{"formula": "CuPt3Ni2Co3", "sg": "C2, monoclinic", "xc": "r2SCAN", "volume of the conventional unit cell [Å³]": 225.9, "number of formula units Z": 2}
{"formula": "FeCoNi", "sg": "I4mm", "xc": "PBEsol", "volume of the conventional unit cell (Z = 2) [Å³]": 65.08}
{"formula": "MgSrF4", "sg": "Cmc21, orthorhombic", "xc": "r2SCAN", "unit cell volume [Å³]": 318.5, "number of atoms in the cell": 24, "volume per atom [Å³]": 13.27}
{"formula": "Zr2PdAu3Al2", "sg": "P3m1", "xc": "r²SCAN+rVV10", "volume of the unit cell (Z = 1) [Å³]": 143.4}
{"formula": "EuGe2-type BaSi2", "xc": "r2SCAN", "unit-cell volume (Z = 1) [Å³]": 76.49}
{"formula": "NiV2Si2", "sg": "Immm, orthorhombic", "xc": "HISS", "unit cell volume (Z = 2) [Å³]": 121.7}
{"formula": "Mn3Ti2Si", "sg": "R-3m, rhombohedral", "xc": "r2SCAN", "cell volume (hexagonal axes, Z = 3) [Å³]": 243.4}
{"formula": "SnFeHf", "sg": "Pnma, orthorhombic", "xc": "PBE", "unit cell volume (12 atoms) [Å³]": 216.8}